Computed values

Calculations on MgSiAs₂ (R-3m) with GGA-PBEsol yield a unit cell volume (hexagonal axes) of 224.0 Å³ and a number of atoms in the cell of 12.
Calculations on α-Si₃N₄ with SevenNet-0 (machine-learned potential) yield a cell volume (28 atoms) of 298.8 Å³.